Calculated properties

r2SCAN+rVV10 with independent particles and HSE06's gap, where absorption reaches 1 per μm predicts that Ba2O6TeZn (R-3m, no. 166) (remark: by direct transitions alone, 0.68 eV above the indirect gap) has a photon energy at α = 1 × 10⁴ cm⁻¹ of 4.61 eV.
r2SCAN+rVV10 with independent particles and HSE06's gap, where absorption reaches 1 per μm gives Al3Br4GaI4In4Te8 (P3m1, no. 156) (remark: 0.63 eV above the gap) a photon energy at α = 1 × 10⁴ cm⁻¹ of 2.32 eV.
r2SCAN with independent particles and HSEsol's gap, where absorption reaches 1 per μm gives silver aluminum tin telluride (AgAl23Sn12Te12) (P1, no. 1) (gap: own, wavelength: 1550, thickness: 500) (remark: by direct transitions alone, 0.17 eV above the indirect gap) a photon energy at α = 1 × 10⁴ cm⁻¹ of 0.81 eV.
r2SCAN+U with independent particles and r2SCAN+U's gap, where absorption reaches 1 per μm gives BaFe2O4 (Cmc21) a photon energy at α = 1 × 10⁴ cm⁻¹ of 3.59 eV.
r2SCAN with independent particles and HSE06's gap, where absorption reaches 1 per μm gives Pb2HfTiO6 (R3) (remark: by direct transitions alone, 0.64 eV above the indirect gap) a photon energy at α = 1 × 10⁴ cm⁻¹ of 4.32 eV.
r2SCAN+rVV10 with independent particles and HSE06's gap, where absorption reaches 1 per μm predicts that calcium mercury zinc sulfide (Ca2HgZnS4) (I-42m, no. 121) (remark: by direct transitions alone, 0.16 eV above the indirect gap) has a photon energy at α = 1 × 10⁴ cm⁻¹ of 2.72 eV.